First-principles data

At the SevenNet-l3i5+D3(BJ) (machine-learned potential) level, monoclinic NbCa$_2$N$_3$ (space group C2/c, No. 15) (-2% equibiaxial strain in (010)) shows a volume of 15 Å³/atom. At the DFT-r2SCAN level, ScTiN2 (space group R-3m) shows a volume of 10 Å³/atom.